DFT results

DFT-r2SCAN gives Ru$_{2}$InP in Pmmn a mean atomic volume of 16 A^3/atom. DFT-r2SCAN gives CA6 in P6$_{3}$mc (remark: signs depend on the cell's orientation) an ionic Pockels coefficient r33 of 0.73 pm/V, an ionic Pockels coefficient r51 of -0.58 pm/V and an ionic Pockels coefficient r13 of -0.07 pm/V. DFT-HSE06 gives a N monovacancy in GaAl$_{3}$N$_{4}$ in Cm (site 2a at 0.44 0 0.76) an ε(3+/2+) − E$_{v}$ of 0.65 eV, an E$_{c}$ − ε(3+/2+) of 4.24 eV, an ε(2+/+) − E$_{v}$ of 0.65 eV, an E$_{c}$ − ε(2+/+) of 4.24 eV, an ε(+/0) − E$_{v}$ of 3.91 eV and an E$_{c}$ − ε(+/0) of 0.98 eV. DFT-r2SCAN gives W$_{6}$RuC$_{7}$ in R3m a relative mass increase Δm/m$_{0}$ for the first Ni uptake step of 109.4 %. r²SCAN+D3(BJ) gives a neutral Zn monovacancy (4-fold site) in RbZn$_{4}$P$_{3}$ in R$\bar{3}$m (32-atom cell, from the pure elements) (remark: doubtful: it includes the strain energy of another functional's geometry) a ΔE$_{f}$ of 1.3 eV. DFT-r2SCAN gives a neutral Ir monovacancy in Ir$_{4}$Si$_{5}$ in P2$_{1}$/m (site 2e at 0.3 0.25 0.5, Ir-rich) an E$_{f}$ (unrelaxed) of 2.88 eV and a net moment change of 0.0 μ_B. DFT-r2SCAN predicts that Mn2Fe2Ni2GaAl in P-4m2 has a plasma energy ħω_p of 3.51 eV, an RMS Fermi velocity of 3.19 ×10⁵ m/s, a product of electrical resistivity ρ and carrier mean free path λ of 13.7 ×10⁻¹⁶ Ω m², a minimum plasma energy ħω_p of 3.50 eV, a largest intraband plasma frequency of 3.54 eV and a ρλ along the most favorable axis of 13.6 ×10⁻¹⁶ Ω m². Experimentally, CsTmSiS4 (orthorhombic) has a density of 4.12 g/cm³ (from X-ray cell). r²SCAN+rVV10 predicts that CsTmSiS4 in P212121 (remark: 4f levels left out) has an E$_{hull}$ of 0.0 meV per atom and a density of 4.20 g/cc. r²SCAN+rVV10 predicts that Cu$_{3}$MoCl$_{9}$ in Cc has an E$_{form}$ of -0.9 eV atom⁻¹. r²SCAN+rVV10 gives the Au(001)–MnP-structured PdSi(011) interface a work of separation of 2.51 J/m², a W$_{ad}$ (capped at 2γ_metal) of 2.51 J/m², an equilibrium contact angle of 37 deg and an equilibrium interface separation d$_{eq}$ of 1.62 Å. DFT-HSE06 predicts that a B monovacancy in BaBi$_{2}$B$_{4}$O$_{10}$ in P2$_{1}$/c (site 4e at 0.2 0.13 0.66) (remark: further charges may be stable) has an ε(3+/+) − E$_{v}$ of 0.47 eV, an E$_{c}$ − ε(3+/+) of 4.23 eV, an ε(+/−) − E$_{v}$ of 1.15 eV, an E$_{c}$ − ε(+/−) of 3.55 eV, an ε(−/3−) − E$_{v}$ of 2.25 eV and an E$_{c}$ − ε(−/3−) of 2.45 eV. r²SCAN+rVV10 predicts that I-gold monobromide (remark: has imaginary modes; without LO-TO splitting) has a maximum zone-center phonon frequency (no LO-TO splitting) of 241 cm⁻¹.